Calculated properties

At the r2SCAN + spin-orbit coupling level, LiNbO2F2 (P21/c) shows a SOC-induced valence-band spin splitting of 0.00 meV, a linear-in-k valence-band spin-splitting parameter of 0.00 eV Å, a conduction-band spin splitting of 0.00 meV and a coefficient α of the linear-in-k spin splitting in the conduction band of 0.00 eV Å.
According to r2SCAN+rVV10 with HSE06 band edges, the AgAlSe2(101)/TiO2(110) (P42/mnm) heterojunction has a valence band offset (AgAlSe2 relative to TiO2) of 2.71 eV and a conduction band offset (AgAlSe2 relative to TiO2) of 1.65 eV.